DFT results

monoclinic Ga2Zn5Ti4 (space group P2/m, No. 10) by DFT-r2SCAN → net moment 0.09 μB per atom
tetragonal Pu2KRb2O7 (space group I4/mmm, No. 139) by DFT-r2SCAN → net moment 0.00 μB per atom
rhombohedral SnCr2SrO6 (space group R3, No. 146) by r²SCAN+U → net moment 0.00 μB per atom
monoclinic In3BiS4 (space group Cc, No. 9) by r²SCAN+rVV10 → net moment 0.00 μB per atom